Calculations on Y2Rh3Ga [No. 166] with r²SCAN yield a density of 8.68 g/cm3, a cohesive energy of the solid of 5.47 eV/atom and a total density of states (TDOS) at EF of 0.45 per eV per atom.
With r²SCAN, we obtain for BaCrHO2 [Ama2] a density of 5.71 g/cm3 and a cohesive energy of the solid of 4.79 eV/atom.
With r²SCAN, we obtain for Sc2HfO [No. 194] a density of 6.91 g/cm3, an energy relative to competing phases of 33 meV per atom, a cohesive energy of the solid of 5.89 eV/atom and a total density of states (TDOS) at EF of 0.81 per eV per atom.
With r²SCAN, we obtain for LuPd3 [Pm-3m] a density of 12.36 g/cm3, a cohesive energy of the solid of 5.08 eV/atom and a total density of states (TDOS) at EF of 0.50 per eV per atom.
With r²SCAN, we obtain for orthorhombic TlTcO4 [Pnma] a density of 5.64 g/cm3, an energy relative to competing phases of 12 meV per atom and a cohesive energy of the solid of 4.74 eV/atom.
With GGA-PBEsol, we obtain for normal spinel MgAl2O4 (under biaxial strain of -1.5% in the (001) plane) a density of 3.597 g/cm3, an average distance from each atom to its closest neighbor of 1.911 Å, a min. O–1NN distance of 1.907 Å, a longest O–neighbour distance in the first coordination sphere of 1.935 Å and a strain component in the direction normal to (001) of 1.697 %. In experiments on unstrained MgAl2O4 (spinel, Fd-3m), the density is 3.6 g/cm³ (298 K).
With GGA-PBEsol, we obtain for rock-salt TiC (under biaxial strain of +1.6% in the (001) plane) a density of 4.903 g/cm3, an average distance from each atom to its closest neighbor of 2.132 Å, a min. C–1NN distance of 2.132 Å, a longest C–neighbour distance in the first coordination sphere of 2.181 Å and a strain component in the direction normal to (001) of -0.701 %. Experimentally, unstrained TiC (Fm-3m) has a density of 4.92 g/cm³ (298 K).
Calculations on tetragonal PtS with r²SCAN yield a density of 10.10 g/cm3, an energy relative to competing phases of -124 meV per atom and a cohesive energy of the solid of 4.86 eV/atom. When PtS (P42/mmc) is measured, the density is 10.04 g/cm³ (298 K) and the cohesive energy is 921 kJ/mol, or 4.77 eV per atom (heats of formation).
Calculations on BaCu [No. 166] with r2SCAN+rVV10 yield a density of 4.79 g/cm3, an energy relative to competing phases of -15 meV per atom, a cohesive energy of the solid of 3.19 eV/atom and a total density of states (TDOS) at EF of 0.49 per eV per atom.
Calculations on Ca3Ru(CN)4 [No. 160] with r2SCAN+rVV10 yield a density of 2.84 g/cm3, an energy relative to competing phases of 184 meV per atom and a cohesive energy of the solid of 5.86 eV/atom.
Calculations on Cs3TlBr4 [No. 47] with r2SCAN+rVV10 yield a density of 5.22 g/cm3 and a cohesive energy of the solid of 3.10 eV/atom.
Calculations on Bi2AuO4Br [No. 127] with r2SCAN+rVV10 yield a density of 9.18 g/cm3, an energy relative to competing phases of 37 meV per atom and a cohesive energy of the solid of 3.66 eV/atom.
With r²SCAN, we obtain for W2Mn3B5 [No. 38] a density of 10.38 g/cm3, a cohesive energy of the solid of 6.09 eV/atom and a total density of states (TDOS) at EF of 0.281 per eV per atom.
With r²SCAN, we obtain for rock-salt ScAs a density of 4.85 g/cm3, an energy relative to competing phases of -408 meV per atom, a cohesive energy of the solid of 5.04 eV/atom and a total density of states (TDOS) at EF of 0.11 per eV per atom. Experiment gives it a cohesive energy of 945 kJ/mol, or 4.9 eV per atom (heats of formation).
With r²SCAN, we obtain for Cs7NaPdP [Cmcm] a density of 2.10 g/cm3, an energy relative to competing phases of 37 meV per atom and a cohesive energy of the solid of 1.48 eV/atom.
With r2SCAN+rVV10, we obtain for CrVTe2I [No. 62] a density of 6.09 g/cm3 and a cohesive energy of the solid of 3.61 eV/atom.
Calculations on Li5Pd6Pb3 [No. 8] with r²SCAN yield a density of 8.90 g/cm3, an energy relative to competing phases of 85 meV per atom, a cohesive energy of the solid of 3.28 eV/atom and a total density of states (TDOS) at EF of 0.34 per eV per atom.
With r²SCAN, we obtain for BeF2 [No. 91] a density of 2.04 g/cm3 and a cohesive energy of the solid of 5.34 eV/atom. In the lab, BeF2 (amorphous) shows a density of 1.986 g/cm³ (298 K). In the lab, BeF2 (phase not stated) shows a cohesive energy of 359.4 kcal/mol.
Calculations on Na2MgGe5 [P1] with r²SCAN yield a density of 4.05 g/cm3, a cohesive energy of the solid of 2.98 eV/atom and a total density of states (TDOS) at EF of 0.037 per eV per atom.
Calculations on KTcTlH9 [No. 156] with r²SCAN yield a density of 3.98 g/cm3, an energy relative to competing phases of 91 meV per atom and a cohesive energy of the solid of 2.57 eV/atom.
Calculations on CoMnF4 [No. 10] with r2SCAN+U yield a density of 4.26 g/cm3 and an energy relative to competing phases of 46 meV per atom.
Calculations on Nb4C2PCl2 [No. 160] with r2SCAN+rVV10 yield a density of 5.98 g/cm3, an energy relative to competing phases of 7 meV per atom, a cohesive energy of the solid of 6.49 eV/atom and a total density of states (TDOS) at EF of 0.29 per eV per atom.
With r2SCAN+rVV10, we obtain for AcCl3 [No. 176] a density of 4.84 g/cm3, an energy relative to competing phases of -1471 meV per atom and a cohesive energy of the solid of 4.91 eV/atom. Experimentally, it has a density of 4.81 g/cm³.
With r2SCAN+rVV10, we obtain for GdBiS3 [No. 161] a density of 5.78 g/cm3, an energy relative to competing phases of 60 meV per atom and a cohesive energy of the solid of 4.58 eV/atom.
Calculations on NaLi3Zn2Cl8 [No. 1] with r2SCAN+rVV10 yield a density of 2.29 g/cm3 and a cohesive energy of the solid of 3.22 eV/atom.
With r²SCAN, we obtain for tetragonal GdSi2 a density of 6.08 g/cm3, an energy relative to competing phases of 33 meV per atom, a cohesive energy of the solid of 5.03 eV/atom and a total density of states (TDOS) at EF of 0.46 per eV per atom. As measured, GdSi2 (I41/amd) has a density of 6.19 g/cm³ (tetragonal, theoretical density).
Calculations on MoSi2-type FeAl2 [I4/mmm] with GGA-PBE yield a density of 4.75 g/cm3, an energy relative to competing phases of -26 meV per atom, a cohesive energy of the solid of 4.28 eV/atom and a total density of states (TDOS) at EF of 0.04 per eV per atom.
With r2SCAN+U, we obtain for Sc2Cr3O12 [R32] a density of 2.49 g/cm3 and an energy relative to competing phases of -48 meV per atom.
With r2SCAN+U, we obtain for VBrCl2 [No. 2] a density of 3.20 g/cm3 and an energy relative to competing phases of 0 meV per atom.
With r2SCAN+rVV10, we obtain for RbSbTe2 [No. 166] a density of 5.21 g/cm3, an energy relative to competing phases of -4 meV per atom and a cohesive energy of the solid of 2.76 eV/atom.
With r2SCAN+U, we obtain for BaNiO2 [No. 63] a density of 6.03 g/cm3 and an energy relative to competing phases of 22 meV per atom.
With r2SCAN+rVV10, we obtain for KBaP [No. 194] a density of 3.72 g/cm3, an energy relative to competing phases of -42 meV per atom and a cohesive energy of the solid of 3.14 eV/atom.